Calculated properties

orthorhombic InBN₂ in No. 38 | rVV10 | unit cell volume: 325.6 Å³ | number of formula units Z: 6 | volume per atom: 13.57 Å³
tetragonal PtZrH in No. 129 | GGA-PBEsol | unit cell volume (6 atoms): 78.06 Å³
RhNi2Cu5 in C2/m | MACE-MPA-0 (machine-learned potential) | unit cell volume: 192.8 Å³ | number of formula units Z: 2
cubic Ni₃LuH in No. 221 | r²SCAN | unit cell volume (Z = 1): 54.90 Å³
orthorhombic ordered Sn₀.₅Ge₀.₅N in No. 46 | SevenNet-l3i5 (machine-learned potential) | unit cell volume: 233.5 Å³ | number of atoms in the cell: 16 | volume per atom: 14.59 Å³
LaAcBr4F2 in P-6m2 | r2SCAN+rVV10 | unit cell volume: 222.0 Å³ | number of formula units Z: 1
NaLaSiSe4 in Ama2 | r²SCAN | unit cell volume (Z = 4): 741.7 Å³
LaIrSi3 in I4mm | r²SCAN | unit cell volume (Z = 2): 181.4 Å³
tetragonal Ni₂TbB₂C in No. 139 | MACE-MPA-0 (machine-learned potential) | unit cell volume (Z = 2): 131.1 Å³
U2HfO6 in P21/m | r²SCAN | unit cell volume (18 atoms): 230.4 Å³
cubic Mg₃P in No. 221 | r²SCAN | unit cell volume (Z = 1): 74.50 Å³ | volume per atom: 18.62 Å³
orthorhombic SnAg₃ | r²SCAN | unit cell volume: 150.6 Å³ | number of formula units Z: 2 | volume per atom: 18.83 Å³
rhombohedral ordered LiTa₀.₅Nb₀.₅O₃ in No. 146 | GGA-PBE | unit cell volume (hexagonal axes): 345.0 Å³ | number of atoms in the cell: 30
LuAl3C3 in P63/mmc | r²SCAN | unit cell volume (Z = 2): 169.4 Å³
half-Heusler BiRhTi | LDA | unit cell volume: 232.0 Å³ | number of formula units Z: 4
tetragonal AlCu in No. 99 | r²SCAN | unit cell volume (Z = 4): 105.8 Å³